Simulation summary

[r²SCAN] RhMnTi4 in P4/mmm: ωp = 3.53 eV, Fermi-surface rms average of vF = 2.72 ×10⁵ m/s, ρ0λ product = 11.1 ×10⁻¹⁶ Ω m², plasma frequency along the direction where it is lowest = 1.23 eV, largest principal value of ωp = 4.23 eV, ρ × λ (best axis) = 7.73 ×10⁻¹⁶ Ω m²
[r²SCAN] ZnGaCr4S8 in F-43m: ωp = 2.29 eV, Fermi-surface rms average of vF = 3.20 ×10⁵ m/s, ρ0λ product = 31.9 ×10⁻¹⁶ Ω m², transport spin polarization Pt = 23 %
[r²SCAN] Sn2IrLa in Cmcm: ωp = 4.29 eV, Fermi-surface rms average of vF = 6.45 ×10⁵ m/s, ρ0λ product = 17.7 ×10⁻¹⁶ Ω m², plasma frequency along the direction where it is lowest = 2.37 eV, largest principal value of ωp = 5.28 eV, ρ × λ (best axis) = 11.6 ×10⁻¹⁶ Ω m²
[r²SCAN] CoTa in R-3m: ωp = 1.77 eV, Fermi-surface rms average of vF = 1.40 ×10⁵ m/s, plasma frequency along the direction where it is lowest = 1.16 eV, largest principal value of ωp = 2.00 eV
[r²SCAN+rVV10] Y6AsTe3S2 in C2/m: ωp = 2.96 eV, Fermi-surface rms average of vF = 5.20 ×10⁵ m/s, ρ0λ product = 30.6 ×10⁻¹⁶ Ω m², plasma frequency along the direction where it is lowest = 1.87 eV, largest principal value of ωp = 3.44 eV, ρ × λ (best axis) = 23.4 ×10⁻¹⁶ Ω m²
[r²SCAN] AlZrSc2O in P4/mmm: ωp = 3.79 eV, Fermi-surface rms average of vF = 4.01 ×10⁵ m/s, ρ0λ product = 14.2 ×10⁻¹⁶ Ω m²
[r²SCAN] Al4Ga3CuBa2 in P-4m2: ωp = 3.55 eV, Fermi-surface rms average of vF = 5.57 ×10⁵ m/s, ρ0λ product = 23.5 ×10⁻¹⁶ Ω m², plasma frequency along the direction where it is lowest = 2.39 eV, largest principal value of ωp = 4.01 eV, ρ × λ (best axis) = 18.8 ×10⁻¹⁶ Ω m²
[r²SCAN] AlZr2Mg in P4/mmm: ωp = 3.99 eV, Fermi-surface rms average of vF = 3.73 ×10⁵ m/s, ρ0λ product = 12.4 ×10⁻¹⁶ Ω m², plasma frequency along the direction where it is lowest = 3.23 eV, largest principal value of ωp = 4.33 eV, ρ × λ (best axis) = 10.8 ×10⁻¹⁶ Ω m²
[r²SCAN] Co2VB4 in Immm: ωp = 4.27 eV, Fermi-surface rms average of vF = 4.22 ×10⁵ m/s, ρ0λ product = 12.1 ×10⁻¹⁶ Ω m², plasma frequency along the direction where it is lowest = 3.48 eV, largest principal value of ωp = 4.93 eV, ρ × λ (best axis) = 9.07 ×10⁻¹⁶ Ω m²
[r²SCAN+rVV10] La4AsS3 in I4/mmm: ωp = 4.94 eV, Fermi-surface rms average of vF = 7.36 ×10⁵ m/s, ρ0λ product = 15.2 ×10⁻¹⁶ Ω m², plasma frequency along the direction where it is lowest = 4.77 eV, largest principal value of ωp = 5.02 eV, ρ × λ (best axis) = 14.6 ×10⁻¹⁶ Ω m²
[r²SCAN] Ga6Ir7Y4 in Im-3m: ωp = 2.91 eV, Fermi-surface rms average of vF = 3.42 ×10⁵ m/s, ρ0λ product = 22.5 ×10⁻¹⁶ Ω m²
[r²SCAN] Ga2Ni2Y3 in Pbcm: ωp = 1.99 eV, Fermi-surface rms average of vF = 1.98 ×10⁵ m/s, ρ0λ product = 26.5 ×10⁻¹⁶ Ω m², plasma frequency along the direction where it is lowest = 1.93 eV, largest principal value of ωp = 2.07 eV, ρ × λ (best axis) = 25.2 ×10⁻¹⁶ Ω m²
[r²SCAN] Au2AgCu in Pmm2: ωp = 7.91 eV, Fermi-surface rms average of vF = 12.1 ×10⁵ m/s, ρ0λ product = 9.91 ×10⁻¹⁶ Ω m², plasma frequency along the direction where it is lowest = 7.69 eV, largest principal value of ωp = 8.20 eV, ρ × λ (best axis) = 9.79 ×10⁻¹⁶ Ω m²
[r²SCAN] Hf4VRu5 in P4/mmm: ωp = 2.91 eV, Fermi-surface rms average of vF = 4.18 ×10⁵ m/s, ρ0λ product = 28.6 ×10⁻¹⁶ Ω m², plasma frequency along the direction where it is lowest = 2.77 eV, largest principal value of ωp = 2.98 eV, ρ × λ (best axis) = 26.7 ×10⁻¹⁶ Ω m²
[r²SCAN] Cu5Rh in Cmmm: ωp = 4.81 eV, Fermi-surface rms average of vF = 5.05 ×10⁵ m/s, ρ0λ product = 11.6 ×10⁻¹⁶ Ω m², plasma frequency along the direction where it is lowest = 4.21 eV, largest principal value of ωp = 5.43 eV, ρ × λ (best axis) = 9.05 ×10⁻¹⁶ Ω m²
[r²SCAN] SnZrMg2 in P4/mmm: ωp = 3.99 eV, Fermi-surface rms average of vF = 5.92 ×10⁵ m/s, ρ0λ product = 20.1 ×10⁻¹⁶ Ω m², plasma frequency along the direction where it is lowest = 3.54 eV, largest principal value of ωp = 4.20 eV, ρ × λ (best axis) = 18.3 ×10⁻¹⁶ Ω m²